DFT results

Compound; Symmetry; Theory; Strongest infrared line [cm-1]; Strongest infrared line's intensity [km/mol]; Total infrared intensity [km/mol]; Highest polar longitudinal frequency [cm-1]
orthorhombic Sr2GaAlS5; Cmc2_1, no. 36; DFT (r2SCAN); 223; 751; 3857; 449
cubic Co3MnTe4; P-43m, no. 215; r2SCAN+U and PBEsol+U; 192; 320; 626; 223